Simulation summary

## BiV3O9 [#15], (31-1) surface
r2SCAN+rVV10 results
γ_surf: 0.63 J/m^2

## Sc2Hf2Sn2N [#139]
r²SCAN results
density of states at the Fermi level: 0.66 per eV per atom

## Tl4Ag6S5 [P31m]
r2SCAN+rVV10 results
mean net atomic charge of Tl from Bader analysis: 0.55 e
mean net atomic charge of Ag from Bader analysis: 0.28 e
mean net atomic charge of S from Bader analysis: -0.77 e

## Cu2CdSiSe4 [I-42m], holes
r2SCAN + SOC results
remark: The undoped crystal's own electrons and holes change the coefficient by 10 μV/K or more up to 10¹⁹ per cm³ at 900 K, and the second set's often at heavier doping and lower temperature too. Those values hang on the gap, and on giving electrons and holes the same relaxation time. r2SCAN usually makes a gap too narrow. HSE06 gives these bands a gap of 1.45 eV
Seebeck coefficient S at T = 600 K and doping concentration 1e+18 cm⁻³: 691 μV/K
Seebeck coefficient S at T = 600 K and doping concentration 1e+19 cm⁻³: 499 μV/K
Seebeck coefficient S at T = 600 K and doping concentration 1e+20 cm⁻³: 308 μV/K
Seebeck coefficient S at T = 600 K and doping concentration 1e+21 cm⁻³: 148 μV/K

## Pr7Ni3 [#186]
r²SCAN results
compression modulus: 47 GPa

## C13H10CdFNO5 [P-1]
r2SCAN+rVV10 results
occupation n_2p per N atom: 3.7
N 2p-band center vs. VBM (occupied states): -4.33 eV
occupation n_1s per H atom: 0.6
H 1s-band center vs. VBM (occupied states): -5.71 eV
occupation n_4d per Cd atom: 10
Cd 4d-band center vs. VBM (occupied states): -6.09 eV

## CuAu3Ga [#2]
r²SCAN results
density of states at the Fermi level with spin-orbit coupling: 0.29 per eV per atom

## Mg2Te3O8 [C2/c], at 600 K
r²SCAN results
frequency at which the normalised accumulated lattice thermal conductivity for 100 nm crystallites reaches 50%: 54 cm^-1
frequency at which the normalised accumulated lattice thermal conductivity for 100 nm crystallites reaches 90%: 306 cm^-1

## NaFeAs (sodium iron arsenide) [#129]
r²SCAN results
E_hull: 0.0 meV atom⁻¹
cohesion energy: 3.28 eV per atom
mass density: 4.51 g/cm³

## Sc3Al2B2 [#65]
r²SCAN results
modulus of rigidity: 93 GPa
E-modulus: 218 GPa

## Zr3N2 [#166]
r²SCAN results
CIE L*: 78
CIELAB a* (+ red, − green): 2
CIELAB yellow-blue coordinate b*: 6
CIE 1976 a,b chroma: 7

## (212)-oriented NiGe contact on (001)-oriented germanium, with selenium substituted for germanium at the interface, 1.55 x 10^14 cm^-2
HSE06 results
remark: the contact is strongly strained; the reference site may not be converged; an idealized interface; the same calculation in r2SCAN failed its lab check
segregation energy relative to bulk germanium: -1.77 eV
interfacial segregation energy relative to bulk NiGe: -0.69 eV
dopant energy difference (NiGe interior minus Ge interior): -1.08 eV

## Ca2ZnBiSb [#59]
r2SCAN+rVV10 shifted to the HSE06 gap results
calculated offset of the absorption onset above the band gap: 0.54 eV
lowest photon energy with direct absorption coefficient α_dir ≥ 10 μm⁻¹: 1.81 eV
coefficient of direct absorption for 589 nm light: 27 per μm
ideal solar cell efficiency η (thickness L = 0.5 μm, direct absorption): 3.1 %

## LaMgAu2Ga [#119]
r²SCAN results
Re(ε) at 633 nm: -7.3
imaginary relative permittivity (2nk) at 633 nm: 13

## Ca4MgS5 [#71]
r²SCAN results
modulus of rigidity: 43.8 GPa
E-modulus: 107 GPa
Poisson's ratio: 0.22
mass density: 2.60 g/cm³
bulk modulus: 64.0 GPa
universal anisotropy: 0.13

## LaNi [Cmcm]
r²SCAN results
electron-phonon resistivity at 300 K: 43.0 μΩ-cm